{"compound": "K4VF6", "space_group": "R-3c, #167", "method": "r²SCAN+U", "net magnetic moment μ [μB per atom]": 0.00}
{"compound": "Cs2Ce2PaSe6", "space_group": "C2/m, #12", "method": "r²SCAN+rVV10", "net magnetic moment μ [μB per atom]": 0.09}
{"compound": "Ca3Cu2O4F2", "space_group": "I4/mmm, #139", "method": "DFT (r2SCAN)", "net magnetic moment μ [μB per atom]": 0.00}
{"compound": "TiCoRhGe", "space_group": "F-43m, #216", "method": "DFT (r2SCAN)", "net magnetic moment μ [μB per atom]": 0.50}
{"compound": "Rb3Np3VS8", "space_group": "R-3m, #166", "method": "r²SCAN+rVV10", "net magnetic moment μ [μB per atom]": 0.87}
{"compound": "Ta2W3Si10", "space_group": "I4/mmm, #139", "method": "optB88-vdW", "net magnetic moment μ [μB per atom]": 0.00}
{"compound": "Sc2VO5", "space_group": "Pna21, #33", "method": "r²SCAN+U", "net magnetic moment μ [μB per atom]": 0.12}
{"compound": "Ba8AgAs5", "space_group": "I-4", "method": "r²SCAN+rVV10", "net magnetic moment μ [μB per atom]": 0.00}
{"compound": "Rb2CePaSe4", "space_group": "P2/m, #10", "method": "r²SCAN+rVV10", "net magnetic moment μ [μB per atom]": 0.38}
{"compound": "Rb2SrBe2H8", "space_group": "R-3m", "method": "DFT (r2SCAN)", "net magnetic moment μ [μB per atom]": 0.00}
{"compound": "Co3RhFe2Ga2", "space_group": "Fmmm", "method": "HISS", "net magnetic moment μ [μB per atom]": 1.39}
{"compound": "TlBa2NbO6", "space_group": "R-3m, #166", "method": "hybrid DFT (HSE06)", "net magnetic moment μ [μB per atom]": 0.00}
{"compound": "NbPd", "system": "film, in (100) orientation,, about 9 Å thick (on the ordered crystal's own axes), with V for the outermost Nb", "method": "HSEsol", "net magnetic moment μ [μB per atom]": 0.44}
{"compound": "CsRb2VCl6", "space_group": "P21/m, #11", "method": "r²SCAN+U+rVV10", "net magnetic moment μ [μB per atom]": 0.00}
{"compound": "UNpSbN2", "space_group": "I4mm", "method": "DFT (r2SCAN)", "net magnetic moment μ [μB per atom]": 0.00}
{"compound": "Sr2CdNpO6", "space_group": "P21/c, #14", "method": "r²SCAN+U", "net magnetic moment μ [μB per atom]": 0.00}
{"compound": "SmAuO2", "space_group": "R-3m", "method": "PBEsol+SOC", "net magnetic moment μ [μB per atom]": 1.24}
{"compound": "Ag2HgO2", "space_group": "P21/c, #14", "method": "r²SCAN+rVV10", "net magnetic moment μ [μB per atom]": 0.00}
{"compound": "Ti8Sn", "space_group": "I4/mmm, #139", "method": "DFT (r2SCAN)", "net magnetic moment μ [μB per atom]": 0.00}
{"compound": "Ag2NiGaF7 weberite", "method": "r²SCAN+U", "net magnetic moment μ [μB per atom]": 0.00}
{"compound": "Al2Se3", "space_group": "Cc, #9", "method": "DFT (r2SCAN)", "net magnetic moment μ [μB per atom]": 0.00}
{"compound": "U4Co7B6", "space_group": "Im-3m, #229", "method": "DFT (r2SCAN)", "net magnetic moment μ [μB per atom]": 0.43}
{"compound": "Pd2S3", "space_group": "Pmmn, #59", "method": "rev-vdW-DF2", "net magnetic moment μ [μB per atom]": 0.00}
{"compound": "CuCdCr4O8", "space_group": "I-4m2, #119", "method": "r²SCAN+U", "net magnetic moment μ [μB per atom]": 0.00}
{"compound": "epsilon-Fe3C", "system": "-1.5% biaxial strain in the (0001) plane", "observed": "unstrained Fe3C (cementite, Pnma): saturation moment per atom = 1.2 μB (291 K, average per Fe atom at 18 C)", "method": "DFT (LDA)", "net magnetic moment μ [μB per atom]": 1.22}
{"compound": "K3GaS3", "space_group": "P21/c, #14", "method": "DFT (r2SCAN)", "net magnetic moment μ [μB per atom]": 0.00}
{"compound": "EuCu(CO3)2", "space_group": "C2/c, #15", "method": "DFT (r2SCAN)", "net magnetic moment μ [μB per atom]": 0.60}
{"compound": "Mo2IrCo5", "space_group": "Amm2", "system": "+2.25% shear strain between [010] and [100]", "method": "rev-vdW-DF2", "net magnetic moment μ [μB per atom]": 0.20}
{"compound": "LuCuO2", "space_group": "R-3m", "method": "DFT (r2SCAN)", "net magnetic moment μ [μB per atom]": 0.00}
{"compound": "NbMo2C2", "space_group": "R-3m, #166", "method": "DFT (r2SCAN)", "net magnetic moment μ [μB per atom]": 0.00}
{"compound": "CaRuO3", "space_group": "I4/mcm", "method": "DFT (r2SCAN)", "net magnetic moment μ [μB per atom]": 0.40}
{"compound": "Fe3O4", "space_group": "Cmcm", "observed": "Fe3O4 (magnetite): saturation moment per atom = 0.586 μB (extrapolated to 0 K)", "method": "optPBE-vdW", "remark": "not the ground state", "net magnetic moment μ [μB per atom]": 1.61}